{"formula": "Ge4S2SeTe", "sg": "Pm", "xc": "rVV10", "cell volume V [Å³]": 200.3, "number of atoms in the cell": 8}
{"formula": "LaPd2", "sg": "P6/mmm", "xc": "r²SCAN+SOC", "cell volume V [Å³]": 67.76, "number of atoms in the cell": 3, "volume per atom [Å³]": 22.59}
{"formula": "Mg2CdAs2", "sg": "P-3m1", "xc": "r²SCAN+rVV10", "cell volume V (5 atoms) [Å³]": 108.8}
{"formula": "Ta2Pd2AlIn", "sg": "P-4m2", "xc": "DFT (PBEsol)", "cell volume V [Å³]": 111.9, "number of formula units Z": 1}